Calculated properties

Crystal  Space group  System  Theory  Result  experimental value
ZrNbSi  I4/mmm  -  r2SCAN  energy above hull 6 meV/atom; cohesive energy 6.40 eV/atom; states at Fermi level 0.45 per eV per atom; unenhanced Sommerfeld coefficient 3.18 mJ/(mol K²); density 6.48 g/cm³  -
La3AuGa3Ge2  P-62m  -  r2SCAN  energy above hull 147 meV/atom; cohesive energy 4.24 eV/atom; states at Fermi level 0.49 per eV per atom; unenhanced Sommerfeld coefficient 10.44 mJ/(mol K²); density 7.68 g/cm³; formation energy with spin-orbit coupling -0.753 eV/atom  -
Co₂MgZr₃  P4/mmm  -  PBEsol+DMFT  electronic heat capacity coefficient γ 20.688 mJ/(mol K²)  -
BaRu₂Sn₂  I4/mmm  -  PBEsol+DMFT  electronic heat capacity coefficient γ 4.205 mJ/(mol K²)  -
β-BiO₄Ta  -  -  r2SCAN  vibrational entropy (50 K) 15.6 J/(mol K); vibrational entropy (100 K) 44.4 J/(mol K); vibrational entropy (200 K) 99.0 J/(mol K); vibrational entropy (298 K) 142.8 J/(mol K); vibrational entropy (600 K) 234.0 J/(mol K); vibrational entropy (1000 K) 307.2 J/(mol K)  BiO4Ta (phase not stated): standard entropy 149.1 J/(mol K) (298.15 K, low-temperature heat capacity)
AgEu  Pnma  -  r2SCAN  energy above hull 0.0 meV/atom; cohesive energy 2.82 eV/atom; states at Fermi level 0.71 per eV per atom; unenhanced Sommerfeld coefficient 3.34 mJ/(mol K²); density 7.48 g/cm³  -
Br₆IrMn  P3̄1m  -  r²SCAN+U+rVV10  energy above hull 47 meV/atom; states at Fermi level 0.52 per eV per atom; unenhanced Sommerfeld coefficient 9.84 mJ/(mol K²); density 5.41 g/cm³; formation energy with spin-orbit coupling -0.627 eV/atom  -
B20 MnSi  P213  +1% biaxial strain in the (110) plane, other dimensions held  PBEsol+DMFT  electronic heat capacity coefficient γ 11.836 mJ/(mol K²)  unstrained MnSi (B20, P213): Sommerfeld coefficient 36 mJ/(mol K²) (helical magnetic state)
Cu₄Sn₂Sr  I4/mcm  -  r2SCAN  energy above hull 34 meV/atom; cohesive energy 3.65 eV/atom; states at Fermi level 0.29 per eV per atom; unenhanced Sommerfeld coefficient 4.83 mJ/(mol K²); density 7.43 g/cm³; formation energy with spin-orbit coupling -0.232 eV/atom  -
NbO₄Pd  P2₁/c  -  PET-OMat, harmonic, on a structure that the potential relaxed and DFT didn't  ratio of the lowest phonon gap's upper edge to its lower (1 if there is no gap) by a learned potential 1; zero-point energy by a learned potential 65.6 meV per atom; vibrational entropy at 298 K by a learned potential 115.2 J/(mol K)  -
Y2Zn2Si3  Cmcm  -  r2SCAN  energy above hull 96 meV/atom; cohesive energy 4.13 eV/atom; states at Fermi level 0.15 per eV per atom; unenhanced Sommerfeld coefficient 2.45 mJ/(mol K²); density 5.11 g/cm³  -
N₄NpU₂Zr  P2/m  -  r2SCAN  energy above hull 8 meV/atom; cohesive energy 6.68 eV/atom; states at Fermi level 0.57 per eV per atom; unenhanced Sommerfeld coefficient 10.72 mJ/(mol K²); density 12.68 g/cm³; formation energy with spin-orbit coupling -1.682 eV/atom  -
AlAuHf  P6̄m2  -  r2SCAN  energy above hull 30 meV/atom; cohesive energy 5.06 eV/atom; states at Fermi level 0.43 per eV per atom; unenhanced Sommerfeld coefficient 3.03 mJ/(mol K²); density 12.38 g/cm³; formation energy with spin-orbit coupling -0.627 eV/atom  -
MgScZnZr  F4̄3m  -  r2SCAN  energy above hull 103 meV/atom; cohesive energy 3.34 eV/atom; states at Fermi level 0.57 per eV per atom; unenhanced Sommerfeld coefficient 5.40 mJ/(mol K²); density 4.67 g/cm³  -
Ga₂RuZr₆  P6̄2m  -  r2SCAN  energy above hull 40 meV/atom; cohesive energy 5.60 eV/atom; states at Fermi level 0.97 per eV per atom; unenhanced Sommerfeld coefficient 20.61 mJ/(mol K²); density 7.17 g/cm³  -
CuIr₅Ti₄  P4/mmm  -  r2SCAN  energy above hull 61 meV/atom; cohesive energy 6.61 eV/atom; states at Fermi level 0.69 per eV per atom; unenhanced Sommerfeld coefficient 16.2 mJ/(mol K²); density 13.92 g/cm³; formation energy with spin-orbit coupling -0.774 eV/atom  -
Ir₂NiPt  I4̄m2  -  PBEsol+DMFT  electronic heat capacity coefficient γ 15.104 mJ/(mol K²)  -
Cd₄FO₃  Pmn2₁  -  r2SCAN  energy above hull 122 meV/atom; cohesive energy 3.00 eV/atom; states at Fermi level 0.12 per eV per atom; unenhanced Sommerfeld coefficient 2.24 mJ/(mol K²); density 6.27 g/cm³  -
Mg₄ScY₅  P4/mmm  -  r2SCAN  energy above hull 21 meV/atom; cohesive energy 3.22 eV/atom; states at Fermi level 0.94 per eV per atom; unenhanced Sommerfeld coefficient 22.3 mJ/(mol K²); density 3.47 g/cm³  -
Al₄Pd₂Y₃  C2/m  -  r2SCAN  energy above hull 65 meV/atom; cohesive energy 4.63 eV/atom; states at Fermi level 0.36 per eV per atom; unenhanced Sommerfeld coefficient 7.65 mJ/(mol K²); density 5.22 g/cm³  -
CrB-type BNi  -  [100], [010] shear strain component = +6.75%  PBEsol+DMFT  electronic heat capacity coefficient γ 1.460 mJ/(mol K²)  -
Ni₃Si₄Y₂Zn  P4̄m2  -  r2SCAN  energy above hull 0.0 meV/atom; cohesive energy 5.03 eV/atom; states at Fermi level 0.31 per eV per atom; unenhanced Sommerfeld coefficient 7.3 mJ/(mol K²); density 5.84 g/cm³  -
NbNi2Al5  I4/mmm  -  r2SCAN  energy above hull 28 meV/atom; cohesive energy 4.77 eV/atom; states at Fermi level 0.28 per eV per atom; unenhanced Sommerfeld coefficient 5.36 mJ/(mol K²); density 5.19 g/cm³  -
AuMoTa₂  P4/mmm  -  r2SCAN  energy above hull 71 meV/atom; cohesive energy 6.35 eV/atom; states at Fermi level 0.70 per eV per atom; unenhanced Sommerfeld coefficient 6.64 mJ/(mol K²); density 15.85 g/cm³; formation energy with spin-orbit coupling -0.133 eV/atom  -
Mg₂S₃Sr  P3̄m1  -  r2SCAN  entropy at 298.15 K 171.42 J/(mol K)  -
Al₃AuLa₄  P4/mmm  -  r2SCAN  energy above hull 92 meV/atom; cohesive energy 4.22 eV/atom; states at Fermi level 0.73 per eV per atom; unenhanced Sommerfeld coefficient 13.76 mJ/(mol K²); density 6.30 g/cm³; formation energy with spin-orbit coupling -0.484 eV/atom  -
SrCaNBr  P2/m  -  PBEsol  mean electronic relative permittivity 5.098; mean linear thermal expansion coefficient at 300 K 17.19 10⁻⁶/K; mean Grüneisen parameter at 300 K 1.612; heat capacity at constant pressure at 300 K 94.32 J/(mol K); entropy at 298.15 K 131.56 J/(mol K); long-wavelength refractive index (mean over directions) 2.258  -
Ba₅In₆La  Immm  -  r2SCAN  energy above hull 43 meV/atom; cohesive energy 2.93 eV/atom; states at Fermi level 0.62 per eV per atom; unenhanced Sommerfeld coefficient 17.5 mJ/(mol K²); density 5.63 g/cm³  -
CaGa₄Ni₂Rh  R3̄m  -  r2SCAN  energy above hull 80 meV/atom; cohesive energy 4.01 eV/atom; states at Fermi level 0.43 per eV per atom; unenhanced Sommerfeld coefficient 8.00 mJ/(mol K²); density 6.87 g/cm³  -
IrPt₄Sc₅  P4/mmm  -  r2SCAN  energy above hull 17 meV/atom; cohesive energy 6.26 eV/atom; states at Fermi level 0.49 per eV per atom; unenhanced Sommerfeld coefficient 11.5 mJ/(mol K²); density 11.37 g/cm³; formation energy with spin-orbit coupling -1.240 eV/atom  -
As₃CaRh₄Sr₂  P4̄m2  -  r2SCAN  energy above hull 87 meV/atom; cohesive energy 4.43 eV/atom; states at Fermi level 0.40 per eV per atom; unenhanced Sommerfeld coefficient 9.4 mJ/(mol K²); density 7.23 g/cm³  -
ScSnZr₃  P1̄  -  r2SCAN  energy above hull 104 meV/atom; cohesive energy 5.14 eV/atom; states at Fermi level 0.74 per eV per atom; unenhanced Sommerfeld coefficient 8.65 mJ/(mol K²); density 6.34 g/cm³; formation energy with spin-orbit coupling -0.273 eV/atom  -